| formula | space group | theory | result |
|---|---|---|---|
| tetragonal Sc$_5$IrNi$_4$ | P4/mmm, No. 123 | r²SCAN+rVV10 | unit cell volume 156.4 Å³; number of atoms in the cell 10 |
| Al2Te5 | I4/m | r²SCAN+rVV10 | unit cell volume 445.6 Å³; number of formula units Z 2 |
| orthorhombic Y$_4$P$_3$Sb | Cmmm, No. 65 | r2SCAN | unit cell volume 393.4 Å³; number of formula units Z 2 |
| tetragonal Zr$_2$Ta$_2$Rh | I4/mmm, No. 139 | r2SCAN | unit cell volume 186.9 Å³; number of atoms in the cell 10 |